monoclinic hafnium dioxide, Vac_{Hf}–Li_{i} complex; PBE0 (remark: the host may rearrange around v_Hf–Li_i(+1); the host may rearrange around v_Hf(0)); pair binding energy for (Vac_{Hf}-Li_{i})^{+} formed from Vac_{Hf}^{0} + Li_{i}^{+} (positive means attraction): 2.09 eV
SnCoNi2 in F-43m, No. 216; AM05; D(E) averaged from about 0.2 eV below to about 0.2 eV above EF: 1.537 states/eV per atom; avg. Fermi velocity vF: 1.843 10⁵ m/s; spin polarization near the Fermi level: -53.26 %; maximum atom-resolved spin moment: 0.774 μB